r2SCAN+rVV10 gives Mn3WB8 [Fmmm] (remark: doubtful: the cell and its end members may not have kept one structure) a MnB₂–WB₂ mixing energy (P6/mmm endmembers as reference) of -29.93 meV per atom.